Calculations on Hg₂Zn₃S₄Se [Imm2] with DFT-PBEsol yield a volume of the unit cell (20 atoms) of 443.5 Å³. Calculations on CaCO₃ [Imm2] with DFT-PBEsol yield a unit cell volume of 116.9 Å³, a number of atoms in the cell of 10 and a volume per atom of 11.69 Å³. Calculations on greenockite (CdS) with PET-OMAD-S (machine-learned potential) yield a volume of the conventional unit cell of 99.01 Å³ and a number of atoms in the cell of 4. Calculations on NaAlSeS [C2] with DFT (LDA) (remark: doubtful: it relaxed to a cell whose proportions differ from the given one's by over 8%) yield a unit cell volume (Z = 4) of 342.0 Å³. Calculations on SrSnN₂ [I-42d] with DFT-r2SCAN yield a unit-cell volume (16 atoms) of 271.8 Å³. With MACE-MPA-0 (machine-learned potential), we obtain for Sn3Ge [C2/c] a unit-cell volume of 417.9 Å³, a number of formula units Z of 4 and a volume per atom of 26.12 Å³. Calculations on VF₂ [P4₂/mnm] with SevenNet-l3i5 (machine-learned potential) yield a volume of the conventional unit cell of 79.46 Å³, a number of atoms in the cell of 6 and a volume per atom of 13.24 Å³. Calculations on Mg₂AlBiO₆ [R3] with DFT-PBEsol yield a conventional cell volume (hexagonal axes, 30 atoms) of 319.8 Å³ and a volume per atom of 10.66 Å³. With DFT-PBEsol, we obtain for Ti6GaSn2 [P-62m] a unit cell volume of 159.4 Å³ and a number of atoms in the cell of 9. With DFT-r2SCAN, we obtain for Ca2RhPdZn [Imm2] a unit cell volume (Z = 2) of 206.0 Å³ and a volume per atom of 20.60 Å³. With DFT-PBEsol, we obtain for Cu₂WO₄ [Fd-3m] a cell volume V of 633.0 Å³ and a number of atoms in the cell of 56. Calculations on Li4Tl2ICl5 [I-42m] with MACE-MPA-0 (machine-learned potential) yield a cell volume V of 635.9 Å³, a number of atoms in the cell of 24 and a volume per atom of 26.50 Å³. Calculations on Sc₃InO₄Se₂ [Amm2] with DFT-PBEsol yield a unit cell volume of 298.5 Å³ and a number of formula units Z of 2. With DFT-r2SCAN, we obtain for Co₄Ni₁₆OsPt₁₉ [I4/m] a cell volume V of 1053 Å³ and a number of formula units Z of 2. With DFT-PBEsol, we obtain for MgNi [P6₃/mmc] a volume of the unit cell (Z = 6) of 169.9 Å³. With r2SCAN+SOC, we obtain for CaLaIn₄ [F-43m] a unit cell volume (Z = 4) of 649.8 Å³. Calculations on HfTiPd₄ [Cmmm] with DFT-PBEsol yield a cell volume of 188.5 Å³ and a number of formula units Z of 2. With DFT-r2SCAN, we obtain for Sc₂W₂C₃ [C2/m] a unit cell volume of 181.1 Å³, a number of formula units Z of 2 and a volume per atom of 12.93 Å³. With r2SCAN+U, we obtain for MnBrCl [Pna21] a conventional cell volume of 294.7 Å³ and a number of atoms in the cell of 12. With DFT-PBEsol, we obtain for ScZnGaSi [Pmmm] a unit cell volume of 62.61 Å³ and a number of formula units Z of 1. Calculations on Pb3Ge7 [R3m] with rev-vdW-DF2 yield a volume of the conventional unit cell (hexagonal axes, 30 atoms) of 893.0 Å³ and a volume per atom of 29.77 Å³. With DFT-PBEsol, we obtain for scheelite-type SrMoO₄ [I4₁/a] a conventional cell volume (Z = 4) of 345.9 Å³ and a volume per atom of 14.41 Å³. With DFT-r2SCAN, we obtain for KTlSe [Pnma] a cell volume of 390.1 Å³, a number of atoms in the cell of 12 and a volume per atom of 32.51 Å³. Calculations on ordered Mg₀.₅Zn₀.₅O [Cm] with PET-OMAD-S (machine-learned potential) yield a unit cell volume of 189.8 Å³ and a number of atoms in the cell of 16. With PET-OMAD-S (machine-learned potential), we obtain for SrCaNBr [P2/m] a unit cell volume of 175.6 Å³ and a number of formula units Z of 2. Calculations on Mg₄CdBeS₆ [P2/m] with MACE-MPA-0 (machine-learned potential) yield a unit cell volume of 215.2 Å³ and a number of atoms in the cell of 12. Calculations on LuPO₄ [P2₁/c] with DFT-PBEsol yield a unit cell volume (Z = 4) of 261.8 Å³. With DFT (LDA), we obtain for RuIr [P-6m2] a unit-cell volume of 26.81 Å³ and a number of atoms in the cell of 2. With DFT-HSE06, we obtain for Ni₃Bi [I4/mmm] (remark: doubtful: it relaxed to a cell whose proportions differ from the given one's by over 8%) a conventional cell volume of 107.2 Å³ and a number of formula units Z of 2. Calculations on BaLaAlTiO₆ [F-43m] with DFT-r2SCAN yield a unit cell volume of 472.4 Å³ and a number of formula units Z of 4. With r2SCAN+rVV10, we obtain for Ta₂Pt₂AlIn [P-4m2] a unit cell volume (6 atoms) of 114.2 Å³. Calculations on Zr₄PdPt₃Ge₄ [Pm] with DFT-PBEsol yield a cell volume (Z = 1) of 201.2 Å³.